HSE06 run on Mn2CoNi3Au2N in Fmm2 (remark: another spin order may be lower) finished: total spin moment = 12.53 μB per formula unit
PBE run on gamma-zirconium monohydride finished: total spin moment = 0.00 μB per formula unit
r²SCAN+U run on barium nickel fluoride Ba5Ni5F29 in P1, no. 1 (remark: the magnetic order is undecided) finished: total spin moment = 1.00 μB per formula unit
r²SCAN run on Sr4CuO5 in I4/m (remark: another spin order may be lower) finished: total spin moment = 1.0 μB per formula unit
r²SCAN run on rock salt neptunium monosulfide (remark: another spin order may be lower) finished: total spin moment = 4.10 μB per formula unit
r²SCAN run on chi-WCo3 finished: total spin moment = 0.00 μB per formula unit
r²SCAN+rVV10 run on mercury nickel selenide HgNiSe2 in P-3m1, no. 164 finished: total spin moment = 0.00 μB per formula unit
r²SCAN+rVV10 run on tetradymite-type Bi2Te2Se in R-3m, no. 166 finished: total spin moment = 0.00 μB per formula unit
r²SCAN+rVV10 run on SbSCl (antimony sulfochloride) in Pnma, no. 62 finished: total spin moment = 0.00 μB per formula unit
PBE run on CoSe (cobalt monoselenide) in P63/mmc, no. 194 (remark: doubtful) finished: total spin moment = 0.18 μB per formula unit
r²SCAN run on potassium gold oxide KAu2O4 in I41/a, no. 88 finished: total spin moment = 1.00 μB per formula unit
LAK run on MoO2 (molybdenum(IV) oxide) in Fm-3m, no. 225 finished: total spin moment = 2.00 μB per formula unit
PBEsol run on La-Co-Zn compound La4Co3Zn in Pmm2, no. 25 (remark: another spin order may be lower) finished: total spin moment = 0.67 μB per formula unit
r²SCAN+rVV10 run on mercury beryllium selenide HgBeSe2 in P41212, no. 92 finished: total spin moment = 0.00 μB per formula unit
r²SCAN+D4 run on MoO2(OH)2·H2O in C2 finished: total spin moment = 0.00 μB per formula unit
r²SCAN run on zinc platinum oxide ZnPtO3 in R-3, no. 148 finished: total spin moment = 0.00 μB per formula unit